| crystal | symmetry | case | functional | remark | result |
|---|---|---|---|---|---|
| Na3LaU2Te6 | C2/m | - | r²SCAN+rVV10 | - | ΔE_f -1.32 eV per atom |
| Mg2(PO4)Cl | Pna21 | mobile holes (h⁺) | r²SCAN + spin-orbit coupling | The holes are so heavy that they may hop rather than move in bands, which the calculation assumes | 300 K Seebeck coefficient when doped to 1e+18 carriers per cubic centimeter 826 μV K⁻¹; 300 K Seebeck coefficient when doped to 1e+19 carriers per cubic centimeter 628 μV K⁻¹; 300 K Seebeck coefficient when doped to 1e+20 carriers per cubic centimeter 429 μV K⁻¹; 300 K Seebeck coefficient when doped to 1e+21 carriers per cubic centimeter 230 μV K⁻¹ |
| ordered Mg0.8Zn0.2Se | R3m | - | r²SCAN+rVV10 shifted to the HSE06 gap | - | E_onset (direct absorption, α = 1/μm) 3.08 eV; calculated blueshift of the absorption onset from the bandgap 0.02 eV; E_onset (direct absorption, α = 10/μm) 4.46 eV; direct-transition absorption coefficient α(589 nm) 0.00 per μm; limiting efficiency of a 0.5-micrometre-thick solar cell based on the direct absorption spectrum 3.7 % |
| ordered K0.5Na0.5PbBr3 | R3 | - | DFT (PBEsol) | - | θ_D from elastic constants 111.7 K |